Computed values

At the r²SCAN level, Au5Nb in Cmmm, orthorhombic (-0.8% uniaxial strain along [001]) shows a volume of 17.6 Å3/atom.
At the r²SCAN level, In2Ag3(10-10) in P-3m1, trigonal shows a vacuum work function of 4.11 eV.
According to r²SCAN+D4, Sb4TeSe3Cl4 in P3m1 has a volume of 29.6 Å3/atom.
According to r²SCAN+rVV10, BaAgScTe3 in Cmcm has a mean force-constant self-term for Ag of 64 N/m, a mean force-constant self-term for Ba of 53 N/m, a mean force-constant self-term for Sc of 65 N/m and a mean force-constant self-term for Te of 85 N/m.
At the r²SCAN level, IrCo3 in Pnma, orthorhombic shows a magnetic moment per atom of 1.54 Bohr magnetons per atom.
According to r²SCAN+rVV10, V4InTe8 in F-43m, cubic has an orbital-resolved DOS at EF for In 5s (eV⁻¹ per In atom) of 0.001, an orbital-resolved DOS at EF for In 5p (eV⁻¹ per In atom) of 0.016, an orbital-resolved DOS at EF for V 3d (eV⁻¹ per V atom) of 0.16, an orbital-resolved DOS at EF for Te 5s (eV⁻¹ per Te atom) of 0.001 and an orbital-resolved DOS at EF for Te 5p (eV⁻¹ per Te atom) of 0.023.
According to r²SCAN+rVV10, CsUO3Br in P21/m has a ΔE_hull of 0.0 meV/atom, a cohesive energy per atom of 5.66 eV per atom, a ρ of 5.89 g/cm³ and a SOC-corrected formation energy of -2.878 eV per atom.
At the r²SCAN+DMFT at 600 K with a fixed double counting, paramagnetic level, Zr2Co3RhIn2 in Pn-3m (double counting: fixed, bands: r2scan, kelvin: 600) shows a DMFT gap in the paramagnetic phase of 0.0 eV, a largest screened local moment along one axis from paramagnetic DMFT of 0.58 μB and a maximum root-mean-square z component of the instantaneous local moment in DMFT of 1.48 μB.
Measurements on HfP2O7 (Pa-3) find a density of 4.278 g/cm³ (X-ray). According to r²SCAN, HfP2O7 in Pnnm, orthorhombic has a ρ of 3.78 g/cm³.
According to r²SCAN, AlFe2Ba3O9 in P-3m1, trigonal has a mean-field critical temperature of 520 K, a paramagnetic Curie temperature θp of 520 K and a magnon band width of 154 meV.
According to r²SCAN, IrNi3Hf2Si4 in P-4m2, tetragonal has a first-neighbor distance r(Ni–Si) of 2.19 Å, a first-neighbor distance r(Ir–Si) of 2.35 Å and a first-neighbor distance r(Hf–Si) of 2.83 Å.
According to a learned potential, amorphous La52Al36Si12 oxide has a mass density of 4.826 g/cm³, an atomic number density of 67.458 atoms/nm³ and an average cation CN of 5.612.